Calculated properties

Q: What does DFT (r2SCAN) give for TlEuMo2O8 (space group No. 60)?
A: The mean atoms-in-molecules (AIM) charge on Tl is 0.88 e, the mean atoms-in-molecules (AIM) charge on Eu is 2.22 e, the mean atoms-in-molecules (AIM) charge on Mo is 2.74 e and the mean atoms-in-molecules (AIM) charge on O is -1.07 e.

Q: What does DFT (r2SCAN) give for Sr2AuIn8 (space group No. 123)?
A: The mean atoms-in-molecules (AIM) charge on Sr is 1.25 e, the mean atoms-in-molecules (AIM) charge on Au is -1.10 e and the mean atoms-in-molecules (AIM) charge on In is -0.17 e.